Ba3P2S8 in P-3m1, no. 164 was studied in HSE06, where its calculated VBM–CBM gap equals 2.99 eV.